Within r²SCAN, MoB2O6 in Ibam is found to have an electron density of states mass of 16 m_e, an effective density of conduction states at 300 K of 1.6e+21 per cm³, a distance to the next conduction band of 0.00 eV, a hole mass of 2.8 m_e, a hole density of states mass of 4.7 m_e and an effective density of valence states at 300 K of 2.5e+20 per cm³.
C13H11N3O2S in P-1 was studied in r²SCAN+rVV10, where its electron density of states mass equals 6.4 m_e, its effective density of conduction states at 300 K equals 4.1e+20 per cm³, its distance to the next conduction band equals 0.13 eV, its hole mass equals 7.3 m_e, its hole density of states mass equals 7.8 m_e and its effective density of valence states at 300 K equals 5.4e+20 per cm³.
Within r²SCAN, PdAgO2 in P2/m is found to have an electron density of states mass of 2.0 m_e, an effective density of conduction states at 300 K of 7.2e+19 per cm³, a distance to the next conduction band of 0.88 eV, a hole mass of 1.4 m_e, a hole density of states mass of 2.1 m_e and an effective density of valence states at 300 K of 7.6e+19 per cm³.
Within r²SCAN+rVV10, HgAgCs2Cl6 in I4/mmm is found to have an electron density of states mass of 2.9 m_e, an effective density of conduction states at 300 K of 1.2e+20 per cm³, a distance to the next conduction band of its spin of 2.05 eV, a hole mass of 0.88 m_e, a hole density of states mass of 2.3 m_e and an effective density of valence states at 300 K of 8.8e+19 per cm³.
Ca2Ru2O7 in Fd-3m was studied in r²SCAN, where its electron density of states mass equals 2.5 m_e, its effective density of conduction states at 300 K equals 1e+20 per cm³, its distance to the next conduction band of its spin equals 0.00 eV, its hole mass equals 3.1 m_e, its hole density of states mass equals 5.1 m_e and its effective density of valence states at 300 K equals 2.9e+20 per cm³.
Within r²SCAN+U, ZrNiLi2O4 in I-4m2 is found to have an electron density of states mass of 2.7 m_e, an effective density of conduction states at 300 K of 1.1e+20 per cm³, a distance to the next conduction band of its spin of 0.53 eV, a hole mass of 1.4 m_e, a hole density of states mass of 1.9 m_e and an effective density of valence states at 300 K of 6.8e+19 per cm³.
Within r²SCAN, Rb2LaPrO4 in P2/m is found to have an electron density of states mass of 0.94 m_e, an effective density of conduction states at 300 K of 2.3e+19 per cm³, a distance to the next conduction band of 0.05 eV, a hole mass of 1.7 m_e, a hole density of states mass of 1.8 m_e and an effective density of valence states at 300 K of 6.2e+19 per cm³.
Within r²SCAN+U, SnMnTeO6 in P321 is found to have an electron density of states mass of 0.20 m_e, an effective density of conduction states at 300 K of 2.3e+18 per cm³, a distance to the next conduction band of its spin of 2.06 eV, a distance to the conduction bottom of the other spin of 0.08 eV, a hole mass of 6.8 m_e and a hole density of states mass of 5.4 m_e.